Computed values

AsTeS (C2/m) by GGA-PBEsol (remark: doubtful: the gap is so narrow that the bands may be inverted) => directionally averaged hole effective mass (harmonic mean) 0.179 m_0
AgAl₂S₄ (P4̄2m, tetragonal), +0.5% (001) biaxial strain by HSE => density of states N(E) averaged over approximately E_F ± 0.2 eV 0.495 states/eV per atom, strain energy E_s 0.375 meV/atom, avg. in-plane stress (+ = tension) 0.423 GPa